First-principles data

compound	symmetry	system	method	remark	γ [mJ/(mol K²)]	measured
NaLi2CrO4	#121	-	PBEsol+DMFT	-	70.584	-
TiCoSi	#62	-	PBEsol+DMFT	-	7.368	-
Cr2N	#194	-	PBEsol+DMFT	-	12.195	-
TiVRu2Si4	P4/mmm	-	PBEsol+DMFT	-	13.408	-
Mg2MoN3	#15	-	PBEsol+DMFT	-	1.446	-
Ti4CoCu	#123	-1% biaxial strain parallel to (110)	PBEsol+DMFT	-	13.236	-
TiCo2As2	#164	-	PBEsol+DMFT	-	14.325	-
FeCo3Si2	#12	C2/m-ordered, unlike-pair fraction 41%	PBEsol+DMFT	-	34.926	-
TaRh3	#194	(0001) facet, 4.4 Å slab	PBEsol+DMFT	-	16.108	-
TaNi2Al	Fm-3m	-	PBEsol+DMFT	-	5.504	Sommerfeld coefficient 10.008 mJ/(mol K²) (Heusler)
La2NiGa10	#139	-	PBEsol+DMFT	doubtful: the k-mesh, or the interpolation on it, may be too coarse	12.00	-
IrCo2RuSi4	#47	under an applied pressure of 15 GPa	PBEsol+DMFT	-	10.584	-
PtPd	P63/mmc	-	PBEsol+DMFT	-	8.596	-
Ti2InN	R-3m	-	PBEsol+DMFT	-	7.880	-
V6AlSn	Pm-3	-	PBEsol+DMFT	-	63.496	-
YNiZn4	R3m	-	PBEsol+DMFT	-	8.580	-
Co2B	#140	biaxially strained by +2.4% in the (001) plane, cell otherwise fixed	PBEsol+DMFT	-	34.50	unstrained Co2B (I4/mcm): Sommerfeld coefficient 13.401 mJ/(mol K²)
Co2CuAl2	#139	-	PBEsol+DMFT	-	25.830	-
ScRuCoP2	#119	-	PBEsol+DMFT	-	6.100	-
V2W7	#164	-	PBEsol+DMFT	-	8.172	-
Pt2NiPdTe8	P-1	-	PBEsol+DMFT	-	13.75	-
NbSiSb	P4/nmm	-	PBEsol+DMFT	-	1.347	-
TiSe2	R-3m	sheet, 1 layer	PBEsol+DMFT	-	2.580	-
CoNi3Cu2	#31	-	PBEsol+DMFT	-	108.30	-
V3Nb3Ge2Si	#189	-	PBEsol+DMFT	-	46.989	-
Co3Ga	Pm-3m	+2% biaxial strain in the (001) plane	PBEsol+DMFT	-	50.84	-
Ni4Cu3	#139	-	PBEsol+DMFT	-	62.587	-
IrCoAl2	#123	(110) facet, 8.3 Å slab	PBEsol+DMFT	-	9.052	-
V4W5	#139	(110) facet, 13.0 Å slab	PBEsol+DMFT	-	20.835	-
PtNiGeSi	#99	-	PBEsol+DMFT	-	2.504	-
VNi2	#139	-	PBEsol+DMFT	-	7.158	-
WNi3	#123	-	PBEsol+DMFT	-	20.308	-